First-principles data

[r2SCAN+rVV10 with HSE06 band edges] LaSb3Te6 (space group No. 11), Sb-on-Te antisite (Sb_Te), 2e position (0.13, 0.25, 0.48), grown under conditions most conducive to this defect: defect formation energy at the valence band maximum (q = 0) = 0.66 eV, defect formation energy at the valence band maximum (q = -1) = 0.66 eV
[r2SCAN+rVV10 with HSE06 band edges] TaCu2AgSe4 (space group No. 111), Se interstitial (Se_i), growth conditions most conducive to defect formation: defect formation energy at the valence band maximum (q = +2) = 1.67 eV, defect formation energy at the valence band maximum (q = +1) = 1.14 eV, defect formation energy at the valence band maximum (q = 0) = 1.50 eV, defect formation energy at the valence band maximum (q = -1) = 3.75 eV, defect formation energy at the valence band maximum (q = -2) = 6.24 eV
[r2SCAN+rVV10 with HSE06 band edges] HgLiCsS2 (space group No. 67), N-on-S substitution (N_S), growth conditions most conducive to defect formation: defect formation energy at the valence band maximum (q = +2) = 2.19 eV, defect formation energy at the valence band maximum (q = +1) = 2.43 eV, defect formation energy at the valence band maximum (q = 0) = 4.01 eV, defect formation energy at the valence band maximum (q = -1) = 6.06 eV
[r2SCAN+rVV10 with HSE06 band edges] α-MoO3 (space group Pnma), Ta on Mo's site, in equilibrium with the phases into which the crystal would decompose (remark: further charges may be stable): defect formation energy at the valence band maximum (q = +2) = -0.08 eV, defect formation energy at the valence band maximum (q = +1) = 1.13 eV, defect formation energy at the valence band maximum (q = 0) = 2.24 eV, defect formation energy at the valence band maximum (q = -1) = 3.65 eV
[r2SCAN with HSE06 band edges] WLa6O12 (space group No. 148), N-on-O substitution (N_O), 18f position, fractional coordinates 0.04, 0.86, 0.89, synthesis conditions most favouring the defect: defect formation energy at the valence band maximum (q = +3) = -1.88 eV, defect formation energy at the valence band maximum (q = +2) = -1.30 eV, defect formation energy at the valence band maximum (q = 0) = 2.26 eV, defect formation energy at the valence band maximum (q = -1) = 3.51 eV
[r2SCAN+rVV10 with HSE06 band edges] Bi4Te3S3 (space group No. 160), S vacancy defect (Vac_S), Wyckoff position 3a at (0, 0, 0.69), chemical potentials most favourable to the defect (remark: further charges may be stable): defect formation energy at the valence band maximum (q = +2) = -0.28 eV, defect formation energy at the valence band maximum (q = 0) = 1.11 eV
[r2SCAN with HSE06 band edges] SrTiO3 (space group R-3c), Cl on O's site, in the growth that favours it most (remark: further charges may be stable; By its imaginary polar vibration the perfect crystal would distort at 0 K, and these numbers are for the undistorted form): defect formation energy at the valence band maximum (q = 0) = 2.68 eV
[r2SCAN with HSE06 band edges] HfMg2O4 (space group No. 12), interstitial H (H_i), growth conditions most conducive to defect formation: defect formation energy at the valence band maximum (q = +1) = -2.18 eV, defect formation energy at the valence band maximum (q = -1) = 5.47 eV